Computed values

[r²SCAN] Hf2ZrPd in P4/mmm: unscreened plasma energy of free electrons = 4.07 eV, least unscreened plasma energy over polarisations = 3.83 eV, lowest plasmon = 15.56 eV, plasmonic quality −ε1/ε2 at 633 nm = 0.46, sunlight absorbed by an opaque piece = 36 %, daylight through a 10 nm film = 22 %
[r2SCAN+rVV10] C12H19NO3 in P1: elastic constant (C11) = 18.7 GPa, elastic constant (C12) = 8.0 GPa, elastic constant (C13) = 7.7 GPa, elastic constant (C22) = 14.8 GPa, elastic constant (C23) = 10.9 GPa, elastic constant (C33) = 13.5 GPa
[r²SCAN] TiW2Rh9 in P4/mmm: formation energy = -0.4 eV/atom
[r2SCAN+U] Cr2PaTiO8 in I-4m2: site moments (Pa) = 0.05 μB, site moments (Ti) = 0.14 μB
[r²SCAN] Tm3Ni13B2 in P6/mmm (remark: 4f levels left out): theoretical band gap = 0.0 eV
[r²SCAN] Ba2HfTiO6 in P4/mmm: density = 7.24 g/cm³, energy above competing phases = 16 meV/atom, cohesive energy = 6.73 eV/atom
[r²SCAN] U2PtCu3Si4 in P-4m2: theoretical band gap = 0.0 eV
[r2SCAN+SOC] Be2GeSiN4 in I-4, electrons: Seebeck coefficient at 900 K (doping 1e+18 per cm³) = -603 μV/K, Seebeck coefficient at 900 K (doping 1e+19 per cm³) = -406 μV/K, Seebeck coefficient at 900 K (doping 1e+20 per cm³) = -218 μV/K, Seebeck coefficient at 900 K (doping 1e+21 per cm³) = -75 μV/K
[HSE] minium (Pb3O4), Mn_Pb center (3-fold site), 1 of 12 replaced (remark: doubtful: it includes the strain energy of another functional's geometry): substitution energy = 0.0 eV
[r2SCAN+U] Hf2MoO6 in P-1, T = 300 K: frequency below which heat is carried (50%) = 77 cm-1, frequency below which heat is carried (90%) = 210 cm-1
[r2SCAN+rVV10] K2TlTeS in P2_1/m: wavelength (dip in reflectance) = 640 nm, reflectance (dip in reflectance) = 16 %
[r2SCAN+U] Na2NiV2O4F6·2H2O in P2_1/c (remark: without LO-TO splitting): highest zone-center phonon frequency = 3631 cm-1